1. Rb3PaPo4 (Cmmm): r²SCAN+rVV10 volume of the conventional unit cell (Z = 2) 712.3 Å³, volume per atom 44.52 Å³
2. MgZnGa (I4mm, No. 107): r2SCAN volume of the conventional unit cell (Z = 2) 105.8 Å³
3. Cu4FeGa3Rh2O11 (P3m1, No. 156): r²SCAN+U volume of the conventional unit cell 236.5 Å³, number of formula units Z 1
4. Mn2IrIn (F-43m): PET-OMat-S (machine-learned potential) (remark: not the ground state) volume of the conventional unit cell 250.3 Å³, number of formula units Z 4
5. Rb2PdF3Br (Amm2, No. 38): r²SCAN0 volume of the conventional unit cell 314.3 Å³, number of formula units Z 2
6. Os2AlSi (Fm-3m, No. 225): r2SCAN volume of the conventional unit cell (16 atoms) 206.7 Å³
7. Cu2Tl2STe3 (C2, No. 5): HSE06 volume of the conventional unit cell 463.4 Å³, number of formula units Z 2
8. Zn4SO3 (P-43m, No. 215): PBE volume of the conventional unit cell 112.6 Å³, number of formula units Z 1